Computed values

We ran DFT (r2SCAN) on the (001) Ag2BeSiSe4 surface (space group I-4) (top layer half a plane of AgBe, then 2 Se, from the bulk band edges) and found that its CBM depth below vacuum is 4.26 eV.

When the (120) potassium vanadium trioxide surface (space group Pbcm) (top layer O, then O and O, from the bulk band edges) is calculated with hybrid DFT (HSE06), the CBM depth below vacuum is 3.87 eV.

We ran HSE12s+SOC on the (11-20) HgBiAs surface (space group R3m) (t_film = 6.0 Å) (remark: doubtful: this k-mesh is coarse for a metal) and found that its CBM depth below vacuum is 4.28 eV.

We ran r2SCAN+rVV10 on the (11-1) C12H12CdI2N6 surface (space group P-1) (top layer 2 H, then 2 H and C2I, from the bulk band edges) and found that its CBM depth below vacuum is 4.27 eV.